{"formula": "ZrTiN2", "sg": "P3m1, trigonal", "xc": "PBE", "unit cell volume [Å³]": 130.6, "number of atoms in the cell": 12, "volume per atom [Å³]": 10.88}
{"formula": "Sr2Ta2O7", "sg": "C2/m", "xc": "SCAN+rVV10", "unit cell volume (Z = 2) [Å³]": 388.3}
{"formula": "AlPb3", "sg": "Pm-3m, cubic", "xc": "rSCAN", "unit cell volume [Å³]": 114.0, "number of formula units Z": 1}
{"formula": "Ba2Nb2O7", "sg": "Cmc2_1, orthorhombic", "xc": "PBEsol", "unit cell volume (44 atoms) [Å³]": 639.2}
{"formula": "Ta3Nb2Sn2Te2", "sg": "Cm", "xc": "PBE", "unit cell volume (Z = 2) [Å³]": 386.3, "volume per atom [Å³]": 21.46}
{"formula": "Hf3TiO8", "sg": "P-4m2", "xc": "LDA", "unit cell volume [Å³]": 123.5, "number of formula units Z": 1}
{"formula": "V3FeCo4", "sg": "I4/mmm, tetragonal", "xc": "MACE-MPA-0 (machine-learned potential)", "unit cell volume [Å³]": 182.8, "number of atoms in the cell": 16}
{"formula": "full-Heusler HfNi2Sn", "xc": "r²SCAN", "unit cell volume (Z = 4) [Å³]": 241.5, "volume per atom [Å³]": 15.09}